DFT results

Formula	Space group	Case	Theory	Remark	Result
BaPtCl6	C2/c	interstitial H	r²SCAN+rVV10 with HSE06 band edges	-	zero-phonon transition energy for hole capture by the q = 0 defect 2.19 eV; Franck–Condon shift for hole capture at charge 0 1.03 eV; avg. phonon energy (h⁺ capture at q = 0) 33 meV; classical activation barrier to radiationless hole capture at a centre of charge 0 0.33 eV; photoluminescence peak energy for radiative recombination of a valence-band hole with the defect in charge state 0 1.16 eV; emission bandwidth at 300 K for hole capture by a center of charge 0 0.58 eV
BaLaAuTeSe2	Cmcm	V on La's site	r²SCAN+rVV10 with HSE06 band edges	further charges may be stable	zero-phonon line for electron capture in charge state 0 1.21 eV; lattice reorganization energy λ (e⁻ capture, initial q = 0) 0.37 eV; average phonon energy for electron capture in charge state 0 16 meV; HR factor S, lower limit (e⁻ capture, charge state 0) 23.8; classical nonradiative multiphonon (NMP) barrier for electron capture in charge state 0 0.47 eV; luminescence peak if a centre of charge 0 captures an electron radiatively 0.84 eV